Simulation summary

crystal; space group; system; theory; lowest optical phonon at the zone centre (negative if imaginary) [cm⁻¹]
SnGeSeTe; P21/m; +2% uniaxial strain along [010], other dimensions held; rVV10; 21.94